Calculated properties

Compound; Space group; Case; Method; Remark; Result; lab value
La2CuTi3O10; I-4m2; -; r²SCAN+U; -; "energy above hull 56 meV/atom; density 5.56 g/cm³"; -
gamma′-Ni3Al; Pm-3m; -; DFT-r2SCAN; -; "interband ε2 (3 eV) 9.8; interband ε2 (5 eV) 7.7"; -
Y₂Pt₃AgAl₄ intermetallic; #115; -; DFT-r2SCAN; -; "field gradient Vzz (Y) 5.05 ×10²¹ V/m²; field gradient's asymmetry (Y) 0.15; field gradient Vzz (Ag) 3.80 ×10²¹ V/m²; field gradient's asymmetry (Ag) 0.00"; -
lithium monoarsenide (LiAs); #14; -; GW (G₀W₀@r²SCAN); -; calculated band gap 1.19 eV; -
Zn2InAs2; P-3m1; -; DFT-r2SCAN; -; "permittivity at 633 nm (ε1) 11; permittivity at 633 nm (ε2) 22"; -
KBiGeS₄; #14; -; r²SCAN+rVV10; -; "energy above hull 0.0 meV/atom; cohesive energy 3.59 eV/atom; density 4.12 g/cm³; formation energy with spin-orbit coupling -0.708 eV/atom"; KBiGeS4 (monoclinic): density 4.045 g/cm³ (calculated from X-ray cell)
Ho3GaO6; Cmc21; at 300 K; DFT-r2SCAN; -; "median free path (heat carriers) 70 nm; median speed (heat carriers) 2.7 km/s; median lifetime (heat carriers) 21 ps"; -
TlAuH₂Cl₈; #2; -; r²SCAN+rVV10; -; "energy above hull 10 meV/atom; cohesive energy 2.44 eV/atom; density 3.86 g/cm³; formation energy with spin-orbit coupling -0.664 eV/atom"; -
TiNbGa2As2; P4mm; on the lattice of TiNbSi2As2; HISS; -; calculated band gap 0.00 eV; -
lanthanum rhodium germanide (La₂RhGe₃); #25; -; DFT-r2SCAN; -; resistivity times mean free path along worst axis 50.7 ×10⁻¹⁶ Ω m²; -
Au₂P₂Se₃O; #8; -; HSE06+D3(BJ); -; formation energy -0.13 eV per atom; -
Mo₂Co₃Ag intermetallic; #187; -; DFT-PBEsol; -; lowest optical phonon at the zone centre (negative if imaginary) 59.18 cm⁻¹; -
KGaOTe; Pmm2; -; DFT-PBEsol; -; formation energy -1.05 eV per atom; -
barium rhenium oxide (Ba₂ReO₅); #62; -; DFT-r2SCAN; -; "energy above hull 0.0 meV/atom; cohesive energy 5.81 eV/atom; density 7.38 g/cm³; formation energy with spin-orbit coupling -2.581 eV/atom"; -
ringwoodite (magnesium orthosilicate); -; -; DFT-r2SCAN; -; "density 3.58 g/cm³; energy above competing phases 53 meV/atom; cohesive energy 5.80 eV/atom"; density 3.55 g/cm³ (γ spinel, 298 K, magnesium end-member)
neodymium scandium silicide (NdScSi); #139; neutral silicon monovacancy, Si-rich; DFT-r2SCAN; -; "unrelaxed formation energy 3.20 eV; change of net moment without 4f moments 1.1 μB"; -
C8H7ClO3; P21; -; DFT-HSE06; -; calculated band gap 4.96 eV; -
Rb2MgNiH6; P-3m1; -; DFT-r2SCAN; -; "cohesive energy 2.45 eV/atom; density 2.85 g/cm³"; -
YGaCO; #166; -1.5% uniaxial strain along [1-100]; DFT-PBEsol; -; static dielectric constant 20.2; -
C16H28CuN4O14; P-1; -; r²SCAN+rVV10; -; calculated band gap 2.00 eV; -
Li₂BiIO₅; #1; -; DFT-r2SCAN; -; formation energy -1.27 eV per atom; -
Sr₂Ir₃Sn₅ intermetallic; #72; -; DFT-r2SCAN; -; "states at the Fermi level per eV per atom of its element (Sr 4d) 0.35; states at the Fermi level per eV per atom of its element (Ir 5d) 0.49; states at the Fermi level per eV per atom of its element (Sn 5s) 0.039; states at the Fermi level per eV per atom of its element (Sn 5p) 0.33"; -
Al2GeO4; Ama2; -; DFT-r2SCAN; -; "energy above hull 139 meV/atom; cohesive energy 5.82 eV/atom; density 3.29 g/cm³"; -
lead metastannate/KTa₀.₂₅Sb₀.₇₅O₃, pseudomorphic on PbSnO₃(001); -; -; a dielectric-dependent hybrid + SOC; this method failed a lab check: barrier for electrons; electron barrier from the first layer into the second -1.417 eV; -
tantalum nickel boride (Ta₄Ni₄B₃); #187; -; DFT-r2SCAN; -; formation energy -0.29 eV per atom; -
NbOF3; Immm; -; r²SCAN+rVV10; -; "electron mass (along a) 0.24 m_e; electron mass (along b) 0.76 m_e"; -
Tl2Cr2TiSe6; C2/m; -; r²SCAN+rVV10; -; "site moments (Cr) 2.90 μB; site moments (Ti) 0.10 μB"; -
Ni2FePdO6; R3; -; r²SCAN+U; may be too low, without LO-TO splitting; highest phonon frequency 604 cm-1; -
Rb3Pa2S5Br2; I4/mmm; -; r²SCAN+rVV10; -; formation energy -1.83 eV per atom; -
fcc platinum(111)/wurtzite-derived Mg₂PN₃(100); -; -; r²SCAN+rVV10 with HSE06 band edges; this method failed a lab check: a barrier's change between two metals on one substrate; "electron barrier 3.38 eV; hole barrier 1.77 eV"; -
strontium hafnium phosphide (SrHfP₂); #160; -; DFT-r2SCAN; -; calculated band gap 0.00 eV; -
CaPt2Zn4; P42/mnm; -; DFT-r2SCAN; -; magnetic moment 0.00 μB per atom; -